According to r²SCAN+U, triclinic Cr2Ti3Sb(PO4)6 in P1 has an incompressibility of 84 GPa.